{"compound": "amorphous Si0.4286N0.5714", "system": "substitutional niobium on the silicon site, site-to-site average", "method": "hybrid DFT (HSE06)", "remark": "this method failed its lab check in oxides; a learned potential made the glass", "donor level (+1/0) above Ev [eV]": 1.94, "donor level (+1/0) below Ec [eV]": 2.27, "acceptor level (0/-1) above Ev [eV]": 2.62, "acceptor level (0/-1) below Ec [eV]": 1.59, "transition level (+1/-1) above Ev [eV]": 2.28, "transition level (+1/-1) below Ec [eV]": 1.93}
{"compound": "Sc2SbTe", "space_group": "P63/mmc", "method": "r2SCAN+rVV10", "shear modulus [GPa]": 43, "Young's modulus (Y) [GPa]": 106}
{"compound": "Ba2YMn3O7", "space_group": "Pmmm, orthorhombic", "method": "DFT (PBEsol)", "site magnetic moment (max.) [Bohr magnetons]": 3.21, "μ0M [T]": 0.00, "magnitude of the spin polarisation P at the Fermi energy [%]": 0.00, "lowest energy among non-FM spin configurations, referenced to FM [meV per magnetic atom]": -78}
{"compound": "NiCo6Ge", "space_group": "P-6m2, hexagonal", "method": "PBEsol+DMFT", "largest long-lived d-shell local moment in the paramagnetic state [Bohr magnetons]": 0.657, "largest unscreened (instantaneous) d-shell local moment [Bohr magnetons]": 1.556, "mass enhancement factor": 2.051}
{"compound": "Na4BiNp3S8", "space_group": "R-3m, rhombohedral", "method": "DFT (r2SCAN)", "ab-plane effective electron mass [m_e]": 0.77, "electron effective mass along the c axis [m_e]": 1.0}
{"compound": "BeHg4Se5", "space_group": "I-4, tetragonal", "system": "biaxial ε∥ = +1%, (001) plane", "method": "vdW-DF2", "lowest optical phonon frequency at Γ (imaginary shown as negative) [cm^-1]": 17.02}
{"compound": "ordered Mg0.75Hg0.25Te", "space_group": "P-43m, cubic", "system": "vacant mercury site", "method": "hybrid DFT (HSE06)", "double acceptor level (-1/-2) above Ev [eV]": 0.86, "double acceptor level (-1/-2) below Ec [eV]": 1.12}
{"compound": "AcCuSb2", "space_group": "P4/nmm, tetragonal", "method": "r2SCAN+rVV10", "avg. Im ε_inter for λ from 800 to 2500 nm": 12}
{"compound": "R3m MoS2(0001) on F-43m CdTe(111)B", "method": "r2SCAN+rVV10", "work per unit area to separate the interface into two free surfaces [J m⁻²]": 0.21, "minimum atom–atom distance between film and substrate [angstrom]": 3.62, "interface dipole potential step ΔV [eV]": 0.13}
{"compound": "CoPd6Te", "space_group": "Fm-3m, cubic", "system": "j: 0.3, double counting: fixed, bands: pbesol, kelvin: 600", "method": "PBEsol+DMFT at 600 K with J = 0.3 eV and a fixed double counting", "magnetic-ion character at the poorer band edge in DMFT, set to 0 if gapless or if a wide band determines the gap [%]": 0.00}
{"compound": "Y4N2Te3", "space_group": "C2/m, monoclinic", "method": "r2SCAN+rVV10 shifted to the HSE06 gap", "theoretical onset–gap separation (E_onset − E_gap) [eV]": 0.02, "photon energy at which the direct absorption coefficient reaches 10 μm⁻¹ [eV]": 2.80, "direct contribution to the absorption coefficient at 589 nm [per μm]": 4.2, "ideal solar cell efficiency for a 0.5 μm thick absorber with direct absorption only [%]": 32.1}
{"compound": "Sr2SnSbS5", "space_group": "Cmc21, orthorhombic", "method": "r2SCAN+rVV10", "number of 3p electrons per sulfur atom in filled states": 4.9, "sulfur 3p band centre (filled states only, Fermi level at zero) [eV]": -3.86}
{"compound": "K3Rh2IrO6", "space_group": "C2/m, monoclinic", "method": "DFT (r2SCAN)", "energy separation between the two highest valence bands [eV]": 0.12}
{"compound": "BaSrSe2O6", "space_group": "R-3, rhombohedral", "method": "hybrid DFT (HSE06)", "theoretical widest band gap in the vicinity of the Fermi level [eV]": 5.722, "theoretical gap between the highest occupied and lowest unoccupied levels [eV]": 5.722}
{"compound": "Cu4Zn5", "space_group": "I4/mmm, tetragonal", "method": "PET-OMat-S (machine-learned potential)", "remark": "doubtful: it relaxed to a cell whose proportions differ from the given one's by over 8%", "cell volume per atom [A^3/atom]": 13.2}
{"compound": "Tl2Cu3RhF12", "space_group": "C2/m", "method": "r2SCAN+U", "net magnetic moment μ [μB per atom]": 0.00}